Calculated properties

[DD-RSH-CAM] ordered AlSb0.75As0.25 (space group #215), As-on-Al antisite: (+1/+2) double donor level below the conduction band = 1.16 eV, (0/+1) donor level below the conduction band = 0.72 eV